Computed values

1. MgZrN2 [I41/amd]: r2SCAN meta-GGA cell volume (Z = 4) 183.0 Å³
2. ordered Mg0.8Hg0.2S0.2Se0.8 [Cm, monoclinic]: DFT (PBEsol) cell volume (20 atoms) 519.3 Å³
3. TiCrSe2 [P-31m, trigonal]: DFT (PBEsol) (remark: doubtful) cell volume 201.2 Å³, number of atoms in the cell 12
4. TiV19O20 [P-1, triclinic]: r²SCAN+U cell volume (40 atoms) 406.4 Å³
5. Zn2In2S5 [R3m, rhombohedral]: LAK cell volume (hexagonal axes) 620.2 Å³, number of formula units Z 3, volume per atom 22.97 Å³
6. ordered AlP0.5As0.25Sb0.25 [P-42m, tetragonal]: DFT-LDA cell volume 180.0 Å³, number of atoms in the cell 8, volume per atom 22.50 Å³
7. Sr2VTaO6 [P4/mmm, tetragonal]: PET-OMat-S (machine-learned potential) cell volume 130.5 Å³, number of formula units Z 1
8. In2Al5P5N2 [R3m, rhombohedral]: DFT (PBEsol) cell volume (hexagonal axes) 783.9 Å³, number of atoms in the cell 42
9. InGa6P5As2 [R3m, rhombohedral]: DFT (PBEsol) cell volume (hexagonal axes) 904.1 Å³, number of atoms in the cell 42
10. Mg8Si3GeO16 [Pm]: rigid-ion Morse (force field) cell volume 300.6 Å³, number of formula units Z 1
11. SeO2 [I41/amd]: optB88-vdW cell volume 171.3 Å³, number of formula units Z 4
12. copper zinc silicon selenide (Cu2ZnSiSe4) [Pna2_1, orthorhombic]: HSE06 hybrid DFT cell volume 689.9 Å³, number of formula units Z 4
13. Ti3Ni2Au3 [P-62m, hexagonal]: optPBE-vdW cell volume 125.5 Å³, number of formula units Z 1
14. NiCd [Pnma]: DFT (PBEsol) cell volume 116.0 Å³, number of atoms in the cell 8, volume per atom 14.50 Å³
15. InSeCl [Pmmn]: MACE-MPA-0+D3(BJ) (machine-learned potential) cell volume (6 atoms) 153.2 Å³
16. IrIn3 [P4_2/mnm, tetragonal]: DFT-LDA cell volume 345.2 Å³, number of formula units Z 4, volume per atom 21.58 Å³
17. Fe6CoPt2 [I4/mmm, tetragonal]: r2SCAN meta-GGA cell volume 228.2 Å³, number of atoms in the cell 18
18. thorium(IV) oxide (ThO2) [Fm-3m, cubic]: PET-MAD (a learned potential that was trained on r²SCAN), at its own relaxed structure and not DFT's cell volume (Z = 4) 175.9 Å³
19. Ta2V2GeSi [P4mm]: optPBE-vdW cell volume 91.05 Å³, number of atoms in the cell 6
20. Cu2In [Pnma, orthorhombic]: r2SCAN meta-GGA cell volume (Z = 4) 177.9 Å³, volume per atom 14.82 Å³
21. Bi2InS4I [C2/m, monoclinic]: r2SCAN meta-GGA cell volume 443.4 Å³, number of atoms in the cell 16, volume per atom 27.71 Å³
22. CsBaVS4 [P2_1/m, monoclinic]: DFT (PBE) cell volume (14 atoms) 457.2 Å³, volume per atom 32.66 Å³
23. Ba5Ca [P-62m]: DFT (PBEsol) cell volume (Z = 1) 326.3 Å³
24. Hf2PtCu [P4/mmm, tetragonal]: SevenNet-l3i5 (machine-learned potential) cell volume (Z = 1) 71.09 Å³